Q: What does PBEsol+DMFT give for full-Heusler HfNi2Sn (Fm-3m)?
A: The largest long-lived d-shell local moment in the paramagnetic state is 0.058 Bohr magnetons, the max. instantaneous d moment is 0.969 Bohr magnetons and the mass enhancement factor is 1.201.

Q: What does PBEsol+DMFT give for Fe4P2Sc (P4_2/mnm, no. 136)?
A: The largest long-lived d-shell local moment in the paramagnetic state is 0.463 Bohr magnetons, the max. instantaneous d moment is 1.786 Bohr magnetons and the mass enhancement factor is 1.587.